NiScGaO₄ (Imma) by r2SCAN+U -> F_vib(50 K) 69 meV/atom, F_vib(100 K) 68 meV/atom, F_vib(200 K) 61 meV/atom, F_vib(298 K) 47 meV/atom, F_vib(600 K) -31 meV/atom, F_vib(1000 K) -190 meV/atom